HSE06 run on Sn5S6 (C2/m) finished: volume of the unit cell (22 atoms) = 590.3 Å³
r2SCAN run on Y12Co6Pt (Im-3) finished: cell volume = 884.3 Å³, number of atoms in the cell = 38
MACE-MPA-0 (machine-learned potential) run on NiCdCuAl (F-43m) finished: volume of the unit cell (16 atoms) = 229.1 Å³
r2SCAN run on LiGaSi2N4 (Pm) finished: unit cell volume (8 atoms) = 79.12 Å³